[r2SCAN+rVV10 with HSE06 band edges] GaP(110)/MgAl2O4(110) stack: Ev(GaP) - Ev(MgAl2O4) = 3.30 eV, Ec(GaP) - Ec(MgAl2O4) = -1.76 eV
[DFT (r2SCAN)] GaAuBa in P63/mmc: nearest-neighbour bond length d(Au–Ga) = 2.63 Å, nearest-neighbour bond length d(Ba–Au) = 3.55 Å
[r2SCAN + spin-orbit coupling] RaSiH6 in R-3m: r2SCAN+SOC band gap = 2.28 eV
[RPA+ on HSE06's orbitals] ZnTe, O diffusing interstitially, zinc-blende, doubly negative (remark: this method missed its lab check): 3D migration barrier = 1.91 eV
[PET-OMAD-S (machine-learned potential)] BrI in P63/mmc (remark: doubtful: it includes the strain energy of another functional's geometry): E − E(Cmcm) = 329.6 meV atom⁻¹
[r2SCAN + spin-orbit coupling] BaBPO5 in P3221, electrons: 900 K Seebeck coefficient when doped to 1e+18 carriers per cubic centimeter = -545 μV K⁻¹, 900 K Seebeck coefficient when doped to 1e+19 carriers per cubic centimeter = -348 μV K⁻¹, 900 K Seebeck coefficient when doped to 1e+20 carriers per cubic centimeter = -163 μV K⁻¹
[DFT (r2SCAN)] Ti4C3 (101) surface in C2/m: WF = 3.65 eV
[hybrid DFT (HSE06)] ZnP2 in Pna21: CBM effective mass = 0.47 m_0
[MS1] SnInCu2 in Pmc21 (remark: doubtful: it includes the strain energy of another functional's geometry): E − E(Pmmn) = 42.63 meV atom⁻¹
[DFT-PBEsol] zinc-blende BeSe, P = 20 GPa: volume = 14.1 Å3/atom
[DFT-PBEsol] InGaPAs in Ima2: ΔE relative to the Pmm2 configuration = 6.188 meV atom⁻¹
[r2SCAN+rVV10] W2B(101) grown on BaSiF6(11-20) (remark: this method failed a lab check: work of separation): ideal work of separation (W_sep) = 0.646 J m⁻²
[DFT (r2SCAN)] GaIn7O12 (110) surface in C2/c, terminated by InO2 over In2O2 and, on the other side, terminated by In over 3 O: surface energy averaged over both terminations = 1.31 J m⁻², energy of occupied surface states above the valence band maximum = 0.35 eV, mean direction-averaged surface stress (tensile positive) = 1.9 N/m
[DFT (r2SCAN)] AuNi2Fe in I4/mmm: average Bader charge of Fe = 0.67 e, average Bader charge of Ni = 0.03 e, average Bader charge of Au = -0.74 e
[DFT (r2SCAN)] AlAgTe2 in I-42d: bulk elastic modulus = 47 GPa
[r2SCAN+rVV10] Pd2Te3Se in C2/m: electron occupation of the 4d subshell per palladium atom = 9.0, mean energy of the filled palladium 4d states measured from the Fermi level = -4.00 eV, electron occupation of the 5s subshell per tellurium atom = 1.9, mean energy of the filled tellurium 5s states measured from the Fermi level = -11.57 eV, electron occupation of the 5p subshell per tellurium atom = 4.1, mean energy of the filled tellurium 5p states measured from the Fermi level = -3.16 eV
[DFT-PBEsol] YbTlSe2 in P63/mmc: elastic tensor component C13 = 30.87 GPa, elastic tensor component C33 = 86.98 GPa, elastic tensor component C44 = 27.06 GPa, isotropic Poisson ratio (VRH) = 0.266, longitudinal wave speed cL in a polycrystal = 3.129 km s⁻¹, transverse sound velocity vt of the polycrystalline aggregate = 1.767 km s⁻¹
[hybrid DFT (HSE06)] ZnIn2SnO6 in Ibca: magnetic moment = 0.00 μ_B/atom
[r2SCAN+rVV10] YI3 in R-3, at 300 K: median phonon mean free path for heat conduction = 14 nm, median velocity of the phonons responsible for heat conduction = 1.1 km s⁻¹, median relaxation time of heat-carrying phonons = 11 ps
[HSE06 + spin-orbit coupling] ZnHg3S4 in P-43m, holes: (PF/τ)_max (300 K) = 17 ×10¹⁰ W/(m K² s), (PF/τ)_max (600 K) = 46 ×10¹⁰ W/(m K² s), (PF/τ)_max (900 K) = 80 ×10¹⁰ W/(m K² s)
[mBEEF] CdMgS2 in P-4m2, (001) plane strained biaxially by -2.4%: strain energy per atom = 5.756 meV atom⁻¹, mean in-plane stress (negative in compression) = -1.392 GPa
[r2SCAN with HSE06 band edges] Sb3O4F in P21/c, O vacancy, site 4e at 0.38 0.17 0.53, in the growth that favours it most (remark: further charges may be stable): formation energy at the VBM for charge state +2 = -2.09 eV, formation energy at the VBM for charge state +1 = -0.29 eV, formation energy at the VBM for charge state 0 = 1.50 eV, formation energy at the VBM for charge state -1 = 4.76 eV, formation energy at the VBM for charge state -2 = 7.68 eV
[DFT (r2SCAN)] Zr4YO10 in I4/m, sheared by +4.5% between the [110] and [001] axes: theoretical Eg = 0.00 eV
[r2SCANh] TiZrSr2N4 in P4mm: theoretical Eg = 1.94 eV